Computed values

PBEsol predicts that ThLa6CaC10 (No. 10) has a unit-cell volume of 668.2 Å³ and a number of formula units Z of 2.

r2SCAN+rVV10 gives SrLaSbTe (P4/mmm) a cell volume of 143.0 Å³ and a number of formula units Z of 1.

rev-vdW-DF2 predicts that 2H-NbS2 (P63/mmc) has a volume of the unit cell (6 atoms) of 114.5 Å³.

HSE06 predicts that Ta2W3Nb2 (R-3m) has a volume of the unit cell (hexagonal axes, 21 atoms) of 353.2 Å³.

r²SCAN gives Ga3Pt3Ge4 (No. 229) a unit-cell volume of 685.2 Å³ and a number of atoms in the cell of 40.

r2SCAN+rVV10 gives Sr2Ag2US6 (C2/m) a cell volume of 569.4 Å³ and a number of formula units Z of 2.

PBEsol predicts that VTaN2 (No. 123) (remark: not the ground state; doubtful) has a cell volume (Z = 1) of 38.62 Å³.

PBE gives Cs3As5O9 (P31m) a unit cell volume (Z = 1) of 410.2 Å³.